| formula | space group | method | result |
|---|---|---|---|
| Ba4Gd2Cd3S10 (barium gadolinium cadmium sulfide) | Cmc21, no. 36 | r²SCAN+rVV10 | me* along a 0.37 m0; electron effective mass along c 0.56 m0; electron effective mass along [010] 1.2 m0 |
| rubidium tetrafluoroberyllate (Rb2BeF4) | Pnma, no. 62 | r2SCAN | electron effective mass along [010] 0.50 m0; electron effective mass along c 0.51 m0; me* along a 0.53 m0 |